Simulation summary

ZrFe3 (space group P63/mmc) by DFT (r2SCAN) => volume of the unit cell 343.2 Å³, number of formula units Z 6
Fe<sub>5</sub>Sc<sub>4</sub>Zr (space group No. 123) by DFT (r2SCAN) (remark: doubtful: the cell's symmetry or starting geometry may have kept it from a lower structure) => cell volume 170.4 Å³, number of formula units Z 1
AlIrLiV (space group No. 216) by SCAN+rVV10 => cell volume V (16 atoms) 206.1 Å³
AlAsGa<sub>3</sub>Sb<sub>3</sub> (space group No. 8) by r2SCAN-L => unit cell volume 438.1 Å³, number of formula units Z 2, volume per atom 27.38 Å³
SrPtAl (space group Pnma) by DFT (r2SCAN) => unit-cell volume 272.4 Å³, number of formula units Z 4
F<sub>3</sub>Ni (space group No. 221) by SOGGA => unit cell volume 50.17 Å³, number of atoms in the cell 4
PtSn4 (space group P3121) by DFT (r2SCAN) => unit-cell volume 364.0 Å³, number of atoms in the cell 15
HfPV (space group No. 62) by DFT (r2SCAN) => volume of the unit cell (Z = 4) 178.1 Å³